First-principles data

CsKPbCl4 [I4mm] by r2SCAN+rVV10 => mh* (ab plane) 0.30 mₑ
K3Cu3As2 [R-3m] by r2SCAN => valence-band Fröhlich constant 1.87, binding energy E_pol of a hole polaron 30 meV, hole effective mass including the polaron correction 1.6 mₑ, average longitudinal optical (LO) phonon energy 16 meV
Sc2Mg3Zn2 [Cmmm] by r2SCAN => Zn quadrupolar coupling magnitude 14.7 MHz, max. NQR freq. (Zn) 4.16 MHz
CuVP2S6 [P1] by r2SCAN+rVV10 => distance to the convex hull 18 meV/atom, crystal binding energy relative to isolated atoms 3.99 eV/atom, mass density 3.07 g cm⁻³
Ti2NbC [C2/m] by r2SCAN => average frequency weighted by the Ti partial VDOS 269 1/cm, average frequency weighted by the Nb partial VDOS 130 1/cm, average frequency weighted by the C partial VDOS 597 1/cm
Pt5Sn [C2/m] by r2SCAN => near-Fermi-level density of states (DOS, window half-width ≈ 0.4 eV) 0.736 states/eV per atom, ω_max(Γ) of the simulation cell 183.9 1/cm
AlBiS2 [C2/m], point defect Pb(Al), substitution level 1/8 by PET-OMAD-S (machine-learned potential) => substitution energy E_sub 3.1 eV
LiAuSe [Cmcm] by TM => harmonic mean of the directional hole effective masses 0.457 mₑ
SnGe8C [Cm], neutral Ge vacancy (site 5 of 8), 30-atom cell by BEEF-vdW (remark: doubtful: the cells may differ in a second way, such as a distortion that only some of them made, so their differences needn't come from the stated change) => near-Fermi-level density of states (DOS, window half-width ≈ 0.4 eV) 0.226 states/eV per atom
NiC2O4 [P21/c] by r2SCAN+U => elastic modulus c11 321 GPa, elastic modulus c12 35.6 GPa, elastic modulus c13 52.9 GPa, elastic modulus c22 68.3 GPa, elastic modulus c23 39.1 GPa, elastic modulus c33 93.3 GPa
BaZn2As2 [P4/mmm] by r2SCAN (remark: without LO-TO splitting) => highest phonon wavenumber at q = 0 (without LO–TO splitting) 177 1/cm
LiNb0.75Ta0.25O3 [R3c], random alloy by r2SCAN => E_f -2.8 eV/atom
Mg2RhPt5 [Pbam] by r2SCAN => EFG tensor eigenvalue Vzz for Mg -0.04 ×10²¹ V/m², Mg quadrupolar coupling magnitude 0.216 MHz, max. NQR freq. (Mg) 0.064 MHz, EFG tensor eigenvalue Vzz for Rh -2.75 ×10²¹ V/m², η of the EFG at Rh 0.15
Na2YWO4(PO4) [Ibca] by r2SCAN shifted to the HSE06 gap => static refractive index n(0) 1.70, high-frequency dielectric constant 2.89, index of refraction at 589 nm 1.72, long-wavelength birefringence 0.041, birefringence at 589 nm 0.043, Abbe number 47
C17H13FO2 [P-1] by r2SCAN+rVV10 => EFG tensor eigenvalue Vzz for F 27.3 ×10²¹ V/m², η of the EFG at F 0.18
HfMoN2 [Pnma] by HSE06 => calculated band gap 0.0 eV